Simulation summary

* SnTl2Cr5 (F222): DFT-PBE cell volume 1184 Å³, number of formula units Z 8